DFT results

We ran r2SCAN meta-GGA on Ge2Sc (#63) and found that its CIE 1976 lightness is 78, its a* coordinate in CIELAB color space is 4, its CIELAB b* (+ yellow, − blue) is 1 and its chroma (C*ab) is 4. We ran r2SCAN meta-GGA on Ba3Pt7Sn2 (#166) and found that its CIE 1976 lightness is 78, its a* coordinate in CIELAB color space is 3, its CIELAB b* (+ yellow, − blue) is 7 and its chroma (C*ab) is 7. When CuS2Zn (#160) is calculated with r2SCAN meta-GGA, the CIE 1976 lightness is 31, the a* coordinate in CIELAB color space is 42, the CIELAB b* (+ yellow, − blue) is -3 and the chroma (C*ab) is 42. We ran r2SCAN meta-GGA on AlFeNiZr (#216) and found that its CIE 1976 lightness is 74, its a* coordinate in CIELAB color space is 2, its CIELAB b* (+ yellow, − blue) is 3 and its chroma (C*ab) is 4. We ran r2SCAN meta-GGA on Pt3Sn4Y2Zn (#115) and found that its CIE 1976 lightness is 75, its a* coordinate in CIELAB color space is -1, its CIELAB b* (+ yellow, − blue) is 1 and its chroma (C*ab) is 2. When NScTi2Zn (#123) is calculated with r2SCAN meta-GGA, the CIE 1976 lightness is 76, the a* coordinate in CIELAB color space is -2, the CIELAB b* (+ yellow, − blue) is -1 and the chroma (C*ab) is 2. When Ac2BiHO (I-4m2) is calculated with r2SCAN meta-GGA, the CIE 1976 lightness is 69, the a* coordinate in CIELAB color space is -4, the CIELAB b* (+ yellow, − blue) is 2 and the chroma (C*ab) is 5. We ran r2SCAN meta-GGA on BaMg2PdZn (P4/mmm) and found that its CIE 1976 lightness is 73, its a* coordinate in CIELAB color space is 0.00, its CIELAB b* (+ yellow, − blue) is -7 and its chroma (C*ab) is 7.